Computed values

r2SCAN meta-GGA gives gadolinium-155 Mössbauer spectra of Gd2Ni12P7 (P-6, #174) a mean IS (vs. SmPd3 source) of 0.56 mm/s.